Calculated properties

Crystal; Space group; Method; Result
trigonal Cd5PbSe6; #156; PBE; cell volume V (Z = 1) 377.0 Å³
orthorhombic Al4InNAs4; #44; PBEsol; cell volume V (20 atoms) 417.6 Å³
trigonal CdMg5SSe5; #157; r²SCAN; "cell volume V 311.9 Å³; number of atoms in the cell 12"
monoclinic Bi4Pb4Se5Te5; #6; GFN1-xTB (tight binding); "cell volume V 506.3 Å³; number of formula units Z 1"
rhombohedral BiNiO3 (bismuth nickelate); #146; r²SCAN+U; cell volume V (hexagonal axes, 30 atoms) 369.3 Å³
monoclinic FeSr2As2O6; #12; r²SCAN+U; "cell volume V 314.2 Å³; number of atoms in the cell 22"
rhombohedral Cd2SSe; #160; PBEsol; "cell volume V (hexagonal axes) 317.8 Å³; number of formula units Z 3"
Li10Ge5IrO18; P1; r²SCAN; cell volume V (34 atoms) 307.0 Å³